First-principles data

Crystal, Space group, Case, Method, Calculated energy band gap [eV], measured
AsHMgRa, "P3m1, trigonal", -, HSE, 2.55, -
double perovskite La2LiO6Sb, -, -, HSE, 6.00, -
NiO6Pb2Te, "C2/m, monoclinic", -, HSE, 3.53, -
CO2, "P42/mnm, tetragonal", -, HISS, 9.32, -
HfS4Se4Zr3, "P3m1, trigonal", -, HSE06+D3(BJ), 1.31, -
thallium radium oxide Tl2Ra3O6, "I4/mmm, tetragonal", -, HSE, 0.00, -
S2SeZn3, "Cc, monoclinic", -, HSE, 3.08, -
Ti3Ru4Ga intermetallic, "R-3m, rhombohedral", -, r²SCAN, 0.00, -
ferroelectric Bi2Nb2O9Sr, -, -, GGA-PBEsol, 2.35, band gap 3.43 eV (orthorhombic)
Mg3B2O2, R-3m, -, r2SCAN+rVV10, 0.00, -
PdAuZn intermetallic, "I4mm, tetragonal", -, r²SCAN, 0.00, -
AsScTe, "P4/nmm, tetragonal", -, HISS, 0.00, -
gillespite II (BaFeO10Si4), -, -, HSE, 4.11, -
HfZrV6Ge4, Amm2, +2.4% biaxial strain in the (001) plane, GGA-PBEsol, 0.00, -
manganese rhodium zirconium oxide MnRhZrO5, "Cc, monoclinic", -, r2SCAN+U, 0.98, -
As3PPd2Rb4, "Pm, monoclinic", -, HSE, 1.61, -